Computed values

HSE06 predicts that FeCo2Rh (#119) (remark: doubtful: it relaxed to a cell whose proportions differ from the given one's by over 8%) has a unit-cell volume of 101.8 Å³ and a number of formula units Z of 2.
r2SCAN+SOC predicts that WS3 (P6/mmm) has a unit-cell volume (Z = 3) of 330.7 Å³ and a volume per atom of 27.56 Å³.
MACE-MPA-0 (machine-learned potential) gives CuAl2O4 spinel a unit-cell volume of 545.5 Å³ and a number of formula units Z of 8.
PBEsol gives AgBiSSe (P21/m) a unit-cell volume of 179.8 Å³ and a number of atoms in the cell of 8.
r2SCAN predicts that TaIrCuNi3 (#160) has a unit-cell volume (hexagonal axes, 18 atoms) of 217.3 Å³.
r2SCAN+rVV10 predicts that CaSnO2F2 (#14) has a unit-cell volume of 160.4 Å³, a number of atoms in the cell of 12 and a volume per atom of 13.37 Å³.
HSE06 gives Sr2ZrO2Se2 (#139) a unit-cell volume of 287.4 Å³ and a number of atoms in the cell of 14.
PET-OMat-S (machine-learned potential) gives VPd5Au2 (#139) a unit-cell volume of 250.4 Å³ and a number of formula units Z of 2.
PET-OMat-S (machine-learned potential) gives Ti2ZrTaSi4 (#6) a unit-cell volume of 125.4 Å³ and a number of formula units Z of 1.
r2SCAN+U gives CsCoFeO4 (#149) a unit-cell volume (Z = 2) of 256.1 Å³.
PBEsol gives TiWPtCu (#47) a unit-cell volume (4 atoms) of 56.85 Å³.
PET-OMat-S (machine-learned potential) gives TiSiGe (#6) a unit-cell volume of 92.18 Å³ and a number of atoms in the cell of 6.
HSE06 gives Ta3Nb3CN2 (#156) a unit-cell volume of 121.6 Å³ and a number of formula units Z of 1.
r2SCAN+U predicts that Na2NiTcO4 (#13) has a unit-cell volume of 171.8 Å³ and a number of formula units Z of 2.
r2SCAN gives Ag4SF4 (#12) a unit-cell volume of 288.5 Å³ and a number of atoms in the cell of 18.
r2SCAN+U predicts that Li6NiBr8 (Fm-3m) has a unit-cell volume of 1297 Å³, a number of atoms in the cell of 60 and a volume per atom of 21.62 Å³.
PBEsol gives Ag2AlInSeS3 (#1) a unit-cell volume (8 atoms) of 184.0 Å³.
r2SCAN gives Zr3PbSnC2 (P2/m) a unit-cell volume of 253.8 Å³ and a number of atoms in the cell of 14.
PET-OMat-S (machine-learned potential) gives SrMgPtSi2 (#22) a unit-cell volume of 392.4 Å³, a number of formula units Z of 4 and a volume per atom of 19.62 Å³.
r2SCAN+rVV10 predicts that Pb2HgO2I2 (#12) has a unit-cell volume of 358.5 Å³ and a number of formula units Z of 2.
PBE predicts that NaYSe2 (#227) has a unit-cell volume of 1654 Å³, a number of atoms in the cell of 64 and a volume per atom of 25.84 Å³.
PBEsol gives C40 TaGe2 a unit-cell volume (Z = 3) of 142.6 Å³.
r2SCAN+rVV10 gives MgCd3Se4 (#215) a unit-cell volume of 222.2 Å³, a number of formula units Z of 1 and a volume per atom of 27.78 Å³.
PBE gives YCoGa5 (#123) a unit-cell volume of 122.2 Å³, a number of formula units Z of 1 and a volume per atom of 17.46 Å³.